According to DFT (r2SCAN), Eu2PtSi3 (P6/mmm) has a principal EFG component Vzz at the Si site of -1.64 ×10²¹ V/m².
According to DFT (r2SCAN), the (1 1 0) facet of CrGe (chromium monogermanide) (P213) (Ge-terminated, with CrGe beneath) has a local magnetic moment of the topmost Cr atoms of 3.09 μ_B.